{"compound": "Na3OCl", "space_group": "Pm-3m, No. 221", "system": "H interstitial (H(i)), at the allowed chemical potentials that minimize its formation energy", "method": "r2SCAN with HSE06 band edges", "formation energy at the VBM for charge state +1 [eV]": -1.79, "formation energy at the VBM for charge state -1 [eV]": 4.46}
{"compound": "yttrium scandate", "space_group": "P6_3cm, No. 185", "system": "O vacancy (VO), growth environment most conducive to this defect, lattice site 6c (0.36, 0, 0.44)", "method": "r2SCAN with HSE06 band edges", "remark": "further charges may be stable", "formation energy at the VBM for charge state +2 [eV]": -7.02, "formation energy at the VBM for charge state +1 [eV]": -3.68, "formation energy at the VBM for charge state 0 [eV]": 0.63}